When orthorhombic TaMoO₄ [Cmmm] is calculated with DFT (PBE) (remark: doubtful), the magnetic moment per formula unit is 0.00 μB.
We ran DFT (r2SCAN) on orthorhombic ZnIn₂SiN₄ [Pmn2₁] and found that its total spin moment is 0.00 μB/formula unit.
When orthorhombic Ca₂CrRe₂O₁₂ [Pba2] is calculated with DFT (r2SCAN), the total spin moment per formula unit is 0.00 μB.
We ran AM05 on manganese metasilicate clinopyroxene (remark: in its own antiferromagnetic order) and found that its magnetic moment is 0.00 μB/formula unit.
When hexagonal ThCo₂Ir₃ [P6/mmm] is calculated with DFT (r2SCAN), the net magnetic moment per formula unit is 0.00 μB.
We ran revPBE on tetragonal iron(II) oxide [P4₂/mmc] (remark: not the ground state) and found that its magnetic moment is 1.98 μB/formula unit.
When SrPd2In2 [I4/mmm] is calculated with DFT (r2SCAN), the total magnetic moment is 0.00 μB per formula unit.
When rhombohedral CaMnF₆ [R-3] is calculated with DFT (r2SCAN), the total spin moment per formula unit is 3.00 μB.
We ran DFT (r2SCAN) on cubic MgPd₂Al [Fm-3m] and found that its net magnetic moment is 0.00 μB per formula unit.
We ran HISS on tetragonal Ru₂CoPt₄Ag [P4/mmm] (remark: another spin order may be lower) and found that its net moment per formula unit is 9.68 μB.
We ran DFT (r2SCAN) on trigonal ytterbium oxyselenide [P-3m1] and found that its magnetic moment is 1.81 μB per formula unit.
When hexagonal Tc₃C₂ [P6₃/mmc] is calculated with DFT (r2SCAN), the magnetic moment is 0.00 μB/formula unit.
We ran r2SCAN+rVV10 on orthorhombic Ca₂NbO₃N [P2₁2₁2₁] and found that its total magnetic moment per formula unit is 0.00 μB.
We ran r2SCAN+rVV10 on monoclinic Mo₂Te₃ [C2/c] and found that its net magnetic moment is 0.00 μB/formula unit.
When CoB2O4 [Cc] is calculated with r2SCAN+U, the magnetic moment is 0.00 μB per formula unit.
When tetragonal PrBi₂AuO₄ [P4/mmm] is calculated with r2SCAN+rVV10 (remark: 4f moments left out), the net magnetic moment per formula unit is 0.00 μB.
When zinc silicate phase IV is calculated with DFT (r2SCAN), the magnetic moment is 0.00 μB per formula unit.
We ran WC on monoclinic Ni₅Si [C2/m] and found that its net moment per formula unit is 0.63 μB.
When orthorhombic RuCoPdNi [Pmmm] is calculated with DFT (r2SCAN) (remark: another spin order may be lower), the magnetic moment per formula unit is 5.43 μB.
When rhombohedral CdNiC₂O₆ [R-3] is calculated with HISS (remark: another spin order may be lower), the net magnetic moment per formula unit is 2.0 μB.
When triclinic Ca₆Ge₈SbO₂₄ [P1] is calculated with hybrid DFT (HSE06), the net magnetic moment per formula unit is 0.00 μB.
We ran DFT (r2SCAN) on orthorhombic TiMoPt₂ [Pmmn] and found that its net moment per formula unit is 0.00 μB.
When orthorhombic CdZnCl₄ [Imma] is calculated with r2SCAN+rVV10, the net magnetic moment is 0.00 μB/formula unit.
We ran DFT (PBE) on triclinic NaCrSiO₄ [P1] and found that its net magnetic moment is 0.00 μB per formula unit.